First-principles data

Calculations on Sr2HfNiO6 (space group P4/mmm) (-0.75% biaxial strain in the (110) plane) with PBEsol+DMFT yield a Sommerfeld coefficient of 4.27 mJ/(mol K²). With PBEsol+DMFT, we obtain for LaNiPdAs2 (space group I-4m2) (+1.5% biaxial strain in the (110) plane) a Sommerfeld coefficient of 5.040 mJ/(mol K²). Calculations on hafnium palladium silicide (HfPdSi) (space group P-62m) with PBEsol+DMFT yield a Sommerfeld coefficient of 2.292 mJ/(mol K²). With PBEsol+DMFT, we obtain for In$_2$PdAu$_3$Sn$_3$ intermetallic (space group P3m1) a Sommerfeld coefficient of 7.533 mJ/(mol K²). With PBEsol+DMFT, we obtain for CoNi$_2$ intermetallic (space group I4/mmm) a Sommerfeld coefficient of 72.72 mJ/(mol K²). Calculations on a (010)-oriented surface of Nb$_5$Mo intermetallic (space group Cmmm) (20.5 Å film) with PBEsol+DMFT yield a Sommerfeld coefficient of 17.550 mJ/(mol K²). With PBEsol+DMFT, we obtain for mu-Fe$_6$Nb$_7$ a Sommerfeld coefficient of 136.2 mJ/(mol K²). Calculations on a (11-20)-oriented surface of NiTeS$_2$ (space group R-3m) (3.4 Å film) with PBEsol+DMFT yield a Sommerfeld coefficient of 5.384 mJ/(mol K²). With PBEsol+DMFT, we obtain for a (100)-oriented surface of SrRhNiGa$_2$ intermetallic (space group I-4m2) (6.2 Å film) a Sommerfeld coefficient of 7.435 mJ/(mol K²). With PBEsol+DMFT, we obtain for Co$_2$Pt$_8$ZnCd intermetallic (space group I4/mmm) a Sommerfeld coefficient of 187.1 mJ/(mol K²). Calculations on yttrium cobalt aluminum boride (Y$_2$Co$_6$Al$_3$B) (space group P-6m2) (on the lattice of Y2Ir6Al3B) with PBEsol+DMFT yield a Sommerfeld coefficient of 46.66 mJ/(mol K²). Calculations on a (10-10)-oriented surface of magnesium nickel arsenide (Mg$_2$Ni$_3$As) (space group P6$_3$/mmc) (4.3 Å film) with PBEsol+DMFT yield a Sommerfeld coefficient of 16.152 mJ/(mol K²). With PBEsol+DMFT, we obtain for molybdenum gallium boride (Mo$_3$Ga$_2$B$_2$) (space group Immm) a Sommerfeld coefficient of 15.736 mJ/(mol K²). Calculations on MgTi2Au3 (space group P4/mmm) with PBEsol+DMFT yield a Sommerfeld coefficient of 23.280 mJ/(mol K²). With PBEsol+DMFT, we obtain for Ti$_3$Cu intermetallic (space group Fm-3m) (on the lattice of Ti3Ir) a Sommerfeld coefficient of 23.908 mJ/(mol K²). Calculations on zirconium palladium antimonide (ZrPdSb) (space group Pnma) with PBEsol+DMFT yield a Sommerfeld coefficient of 3.201 mJ/(mol K²). With PBEsol+DMFT, we obtain for NiGeS$_3$ (space group P-31m) (on the lattice of SnGeS3) a Sommerfeld coefficient of 11.085 mJ/(mol K²). Calculations on manganese germanide (Mn$_3$Ge) (space group P6$_3$/mmc) with PBEsol+DMFT yield a Sommerfeld coefficient of 75.12 mJ/(mol K²). In experiments on Mn3Ge (phase not stated), the Sommerfeld coefficient is 22.48 mJ/(mol K²) (single crystal, fit over 2-15 K, low-temperature specific heat). With PBEsol+DMFT, we obtain for YLuFe2In4 (space group Amm2) a Sommerfeld coefficient of 115.04 mJ/(mol K²). Calculations on Ti$_2$W$_3$ intermetallic (space group R-3m) (+1% biaxial strain in the (0001) plane) with PBEsol+DMFT yield a Sommerfeld coefficient of 16.285 mJ/(mol K²). Calculations on V$_3$CrC$_2$N$_2$ (space group P-6m2) with PBEsol+DMFT yield a Sommerfeld coefficient of 21.568 mJ/(mol K²). Calculations on WV$_2$Si$_5$Ge (space group C2) with PBEsol+DMFT yield a Sommerfeld coefficient of 11.790 mJ/(mol K²). Calculations on VTaSi$_6$C$_8$ (space group Pm) (+3% uniaxial strain along [100]) with PBEsol+DMFT yield a Sommerfeld coefficient of 23.09 mJ/(mol K²). With PBEsol+DMFT, we obtain for Al$_3$Ni$_2$ intermetallic (space group Immm) a Sommerfeld coefficient of 5.280 mJ/(mol K²).